Simulation summary

Crystal & Space group & Theory & Result \\
\hline
Al$_{2}$PAs & P-4m2, no. 115 & r²SCAN+rVV10 & unit cell volume 86.08 Å³; number of atoms in the cell 4 \\
Hf3ZrO8 & P1 & r²SCAN & unit cell volume 137.8 Å³; number of formula units Z 1 \\
TlIn$_{3}$O$_{8}$H$_{5}$F & Cm, no. 8 & HSE06+D3 & unit cell volume 364.0 Å³; number of atoms in the cell 36; volume per atom 10.11 Å³ \\
tausonite (TiSrO$_{3}$) & - & SevenNet-0 (machine-learned potential) & unit cell volume (5 atoms) 61.35 Å³ \\
AlGaY$_{3}$N$_{5}$ & R3m, no. 160 & GGA-PBEsol & unit cell volume (hexagonal axes, 30 atoms) 449.9 Å³ \\
Li$_{2}$ClBr & I-42d, no. 122 & vdW-DF-cx & unit cell volume 378.7 Å³; number of formula units Z 4; volume per atom 23.67 Å³ \\
gray As & - & r²SCAN+rVV10 & unit cell volume (hexagonal axes, 6 atoms) 131.6 Å³; volume per atom 21.94 Å³ \\
Bi$_{2}$Co$_{2}$TiZr & P-4m2, no. 115 & r²SCAN+rVV10 & unit cell volume 111.9 Å³; number of formula units Z 1 \\
ReMo$_{2}$WS$_{8}$ & P3m1, no. 156 & PBE+D3(BJ) & unit cell volume (12 atoms) 206.2 Å³ \\
Ga$_{3}$InAl$_{2}$P$_{6}$ & Cm, no. 8 & GGA-PBEsol & unit cell volume (Z = 2) 504.2 Å³ \\
AgMgHBr2 & Pmmm & GGA-PBEsol & unit cell volume (5 atoms) 97.47 Å³ \\
YScHf & I4mm & r²SCAN & unit cell volume (Z = 2) 157.4 Å³; volume per atom 26.24 Å³ \\